Computed values

ScTeBr [C2/m] was studied in HSE06+D3(BJ), where its calculated direct band gap equals 2.433 eV and its mh* (harmonic average over directions) equals 0.492 mₑ.
Within r²SCAN+rVV10 with HSE06 band edges, PbS(100) (Fm-3m) on a NdSF(001) (P4/nmm) substrate (remark: 4f levels left out) is found to have a valence band step from NdSF to PbS of 2.13 eV and a conduction band step from NdSF to PbS of 0.523 eV.
Within DFT (r2SCAN), Ti2Ga3Al [Cmmm] is found to have a spectral position of the reflectivity minimum of 710 nm and a dip reflectance of 50 %.
Within r²SCAN+rVV10, CdS2O6F2 [P-3] is found to have a formation energy per atom of -1.7 eV/atom.
Within DFT (r2SCAN), Sc5Pd6Al [Immm] is found to have an electric field gradient (EFG) Vzz at aluminum nuclei of -0.31 ×10²¹ V/m², an electric field gradient asymmetry η at the aluminum nucleus of 0.72, an Al quadrupolar coupling constant CQ (absolute value) of 1.09 MHz and a highest-frequency Al NQR line of 0.301 MHz.
Within DFT (r2SCAN), Rh12Ir3Pt [P4/mmm] is found to have an ωp of 7.41 eV, an rms Fermi velocity ⟨v_F²⟩^(1/2) of 5.01 ×10⁵ m/s, a ρ0 × λ of 4.79 ×10⁻¹⁶ Ω m², a minimum plasma frequency of 6.85 eV, an ωp,max of 7.68 eV and a ρλ product along the best axis of 4.49 ×10⁻¹⁶ Ω m².
Au5Ag [Cmmm] (ε = +1% along [010], all other strain components zero) was studied in DFT-PBEsol, where its softest optical mode frequency at q = 0 (negative if unstable) equals 63.56 cm-1.
La6As2Se3S [C2/m] was studied in r²SCAN+rVV10, where its elastic modulus c44 equals 77.8 GPa, its elastic modulus c55 equals 33.7 GPa, its elastic modulus c66 equals 28.6 GPa, its elastic modulus c15 equals 23.2 GPa, its elastic modulus c25 equals -12.3 GPa and its elastic modulus c35 equals -9.9 GPa.
Within r²SCAN, with a whole hole, Li2Mn3P9O28 [P-1] is found to have an absorption cross-section at the first P K-edge peak with a full core hole of 0.631 Mb, a position of the first P K-edge XANES peak (full core hole) of 2152.1 eV, a position of the first maximum in the first derivative of the full-core-hole P K-edge XAS spectrum of 2151.4 eV and a position of the phosphorus K-edge absorption maximum in the full core-hole (FCH) approximation of 2152.1 eV.
Silicon at the indium position neighboring a vacancy on the arsenic sublattice (SiIn–VAs) in CuAu-type InGaAs2 (alloy in an ordered configuration) was studied in hybrid DFT (HSE06), where its binding energy of the complex (energy cost of separating the pair) for p-type limit, EF = Ev equals -0.72 eV and its binding energy of the complex (energy cost of separating the pair) for EF = Ev + Eg/2 equals -0.72 eV.
Within r²SCAN+rVV10, CaBi [P6_3/mmc] is found to have a real part of the dielectric constant at a wavelength of 633 nm of 3.7 and an imaginary part of the dielectric function at 633 nm of 0.72.
YMg4Ag2 [P4_2/mnm] was studied in DFT (r2SCAN), where its spectral width of the hyperbolic regime equals 0.00 eV and its average interband dielectric loss factor ε″ over the 800–2500 nm band equals 45.
C13H14BN3O [P1] was studied in r²SCAN+rVV10, where its elastic modulus c11 equals 17.8 GPa, its elastic modulus c12 equals 7.3 GPa, its elastic modulus c13 equals 7.4 GPa, its elastic modulus c22 equals 21.7 GPa, its elastic modulus c23 equals 6.5 GPa and its elastic modulus c33 equals 20.7 GPa.
Ca5VP4 [P3m1] was studied in DFT (r2SCAN), where its largest site-resolved magnetic moment equals 2.11 μ_B and its magnetization equals 0.00 T.
SrAuSi3 [I4mm] was studied in DFT (r2SCAN), where its room-temperature resistivity equals 23 micro-ohm cm.
ScPSe4 [P-1] was studied in r²SCAN+rVV10, where its convex hull distance ΔE_hull equals 0.0 meV per atom, its cohesive energy equals 3.96 eV/atom and its volumetric mass density equals 4.30 g/cc.